First-principles data

With N12, we obtain for ZrTiCo<sub>2</sub> (Fm-3m) a magnetic moment per formula unit of 1.07 μB.